Simulation summary

With r²SCAN, we obtain for cubic Ta3RhAl2C (Fd-3m) a bare Drude plasma energy of 2.58 eV, a position of the lowest plasmon resonance of 20.17 eV, a solar absorptivity of the opaque material of 44 %, a T_vis of a 10 nm film of 23 % and a ⟨ε2^inter⟩ (800–2500 nm) of 42.